Q: What does r2SCAN+U give for KZrVF7 (Pnna)?
A: The shear modulus is 26.5 GPa and the Young's modulus is 65 GPa.

Q: What does PBEsol, Reuss's bound at 300 K give for PrOsC<sub>2</sub> (No. 38)?
A: The Reuss bulk modulus at 300 K by PBEsol is 151 GPa.

Task: estimate the r2SCAN+U+rVV10 result for K2LiVCl6 (C2/m).
Answer: largest atomic moment 1.74 μB, magnetisation 0.00 T and lead of parallel spins over the best other order -1 meV per magnetic atom

Task: estimate the r2SCAN+rVV10 result for MnVO<sub>3</sub>(SO<sub>4</sub>) (No. 4) (remark: the magnetic order is undecided).
Answer: largest atomic moment 3.15 μB, magnetisation 0.34 T and lead of parallel spins over the best other order 0.4 meV per magnetic atom

Task: estimate the r2SCAN meta-GGA result for CoFe<sub>3</sub>O<sub>6</sub> (No. 33).
Answer: energy of formation -1.56 eV per atom

Task: estimate the r2SCAN+U result for Na3VF6 (P21/c) (remark: the magnetic order is undecided).
Answer: net moment 0.20 μB per atom

Q: What does r2SCAN, from the optical spectrum give for Sr<sub>2</sub>CaPd<sub>3</sub>P<sub>3</sub> (No. 189)?
A: The plasma energy of the free electrons is 4.87 eV.

Task: estimate the r2SCAN meta-GGA result for Sc<sub>3</sub>MoC<sub>4</sub> (No. 71).
Answer: density 4.85 g/cm³, cohesive energy 6.51 eV/atom and states at Fermi level 0.36 per eV per atom

Task: estimate the PBEsol+DMFT at 600 K with a fixed double counting result for RbMgMnSb2 (I-4m2) (double counting: fixed, kelvin: 600).
Answer: magnetic ions' share of the states at the poorer edge of the gap by DMFT, taken as 0 if there is no gap or a wide band sets it 0.0 %

Q: What does DFT (PBE) give for Na<sub>2</sub>ZrTe<sub>3</sub> (No. 12)?
A: The energy of formation is -0.93 eV per atom.

Q: What does r2SCAN meta-GGA give for face-centered cubic elemental barium?
A: The density of states within about 0.2 eV of the Fermi level is 1.590 states/eV per atom and the mean Fermi velocity is 2.831 10⁵ m/s.

Task: estimate the r2SCAN meta-GGA result for K2Ti2O5 (C2/m).
Answer: electronic permittivity 3.37

Task: estimate the DFT (PBE) result for AlB<sub>2</sub>N<sub>2</sub>P (No. 156) (-0.75% isotropic strain within the (0001) plane).
Answer: volume 9.6 Å³ per atom

Q: What does r2SCAN meta-GGA give for KBe<sub>2</sub>(CO<sub>3</sub>)<sub>2</sub>F (No. 146)?
A: The net moment is 0.00 μB per atom.

Q: What does DFT (PBE) give for a (001) slab of germanium(IV) oxide (ca. 7 Å thick, outermost germanium exchanged for hafnium)?
A: The ionization potential is 3.83 eV.

Q: What does r2SCAN+rVV10, from the optical spectrum give for BaRh<sub>2</sub>P<sub>2</sub> (No. 139) (wavelength: 633, thickness: 10)?
A: The plasma energy of the free electrons is 4.26 eV.